{"formula": "NbP₂S₆", "sg": "P1", "xc": "HSE06 hybrid DFT", "theoretical single-layer band gap [eV]": 1.53}
{"formula": "C6H14Cl2Na2O9S2", "sg": "C2/c", "xc": "HSE06 hybrid DFT", "theoretical single-layer band gap [eV]": 6.79}
{"formula": "NaAuBr₄·2H₂O", "sg": "Pnma", "xc": "HSE06 hybrid DFT", "theoretical single-layer band gap [eV]": 2.39}
{"formula": "MoO2", "sg": "R3m", "xc": "HSE06 hybrid DFT", "theoretical single-layer band gap [eV]": 1.46}